{"formula": "K4LiPu3O8", "sg": "R-3m", "xc": "r2SCAN", "unit cell volume (hexagonal axes) [Å³]": 785.8, "number of atoms in the cell": 48}